First-principles data

## CaMnO₂ (Fd3̄m, cubic)
r2SCAN+U results
net moment: 0.00 μB per atom

## Ag₂CoGe₂Te₅ (Pmma, orthorhombic)
r2SCAN+rVV10 results
net moment: 0.00 μB per atom

## Ba₂AlTaO₆ (Fm3̄m, cubic)
r2SCAN+rVV10 results
net moment: 0.00 μB per atom

## NiIr₃Si₂ (P4̄m2, tetragonal)
r2SCAN results
net moment: 0.00 μB per atom

## ordered In₀.₅Al₀.₅P (P4₁2₁2, tetragonal)
r2SCAN+rVV10 results
net moment: 0.00 μB per atom

## LuCr₄Al₈ (I4/mmm, tetragonal)
r2SCAN results
net moment: 0.00 μB per atom

## Ni3Si2 (Pmma)
r2SCAN results
net moment: 0.00 μB per atom

## CsBiMgTeO₆ (P312, trigonal)
r2SCAN+rVV10 results
net moment: 0.00 μB per atom

## Ca₃Ni₈Au (R3m, rhombohedral)
r2SCAN results
net moment: 0.23 μB per atom

## Ti5NbSn2 (I4/mmm)
r2SCAN results
net moment: 0.00 μB per atom

## NaAg₂RuBr₈ (P2/m, monoclinic)
r2SCAN+rVV10 results
net moment: 0.00 μB per atom

## Pd₂Pt₂NiCu₃ (P4/mmm, tetragonal), m/n superlattice, m = 2, n = 2
HSE06 results
net moment: 0.20 μB per atom

## Ni₂VSe₄ (C2/m, monoclinic)
r2SCAN results
net moment: 0.00 μB per atom

## VCuZn₂ (P4/mmm, tetragonal)
PBEsol results
remark: not the ground state
net moment: 0.26 μB per atom

## olivine-type Ca₂GeS₄
r2SCAN+rVV10 results
net moment: 0.00 μB per atom

## HfPdFeGa (I4̄m2, tetragonal)
MGGAC results
net moment: 0.00 μB per atom

## BaCrS2 (P4/nmm), -1.5% biaxial strain in the (001) plane
HSE06 results
net moment: 1.00 μB per atom

## SrNb₂O₄ (Pbcm, orthorhombic)
HSEsol results
net moment: 0.00 μB per atom

## LaBiFe₂O₆ (R32, rhombohedral)
HSE06 results
net moment: 1.00 μB per atom

## HfZrMoCo (P4mm, tetragonal)
r2SCAN+SOC results
net moment: 0.12 μB per atom

## MnFeNi2B4 (Pmm2)
r2SCAN results
remark: the magnetic order is undecided
net moment: 0.06 μB per atom

## V₂SnC MAX phase (P6₃/mmc, hexagonal)
r2SCAN results
net moment: 0.00 μB per atom

## Sr₃Fe₂IrO₉ (C2/m, monoclinic)
r2SCAN+U results
net moment: 0.00 μB per atom

## SnV₃O₈ (Cm, monoclinic)
r2SCAN+U results
net moment: 0.25 μB per atom